tetragonal V4RhAu3 in I4/mmm by HSE12 (remark: doubtful: a missing or small moment may come from starting with too little spin, or none) -> cell volume (Z = 2) 231.3 Å³